Simulation summary

CsLaF₄ (space group Pnma, no. 62); r2SCAN meta-GGA; unit cell volume (Z = 4): 434.6 Å³
ordered BaSrZn₀.₅Cd₀.₅ (space group Amm2, no. 38); HSE06 hybrid DFT; unit-cell volume (12 atoms): 520.1 Å³